First-principles data

crystal & symmetry & theory & remark & result \\
\hline
monoclinic CdSnSbP & Cc, no. 9 & r²SCAN+rVV10 & - & bulk elastic modulus 55 GPa \\
amorphous As31Ge31S38 & - & r²SCAN+rVV10 & a learned potential made the glass; this method failed its lab check; its conductivities tend to be low & Allen-Feldman thermal conductivity at 100 K 0.183 W/(m·K); Allen-Feldman thermal conductivity at 150 K 0.200 W/(m·K); Allen-Feldman thermal conductivity at 200 K 0.208 W/(m·K); Allen-Feldman thermal conductivity at 250 K 0.213 W/(m·K); Allen-Feldman thermal conductivity at 400 K 0.218 W/(m·K); Allen-Feldman thermal conductivity at 500 K 0.219 W/(m·K) \\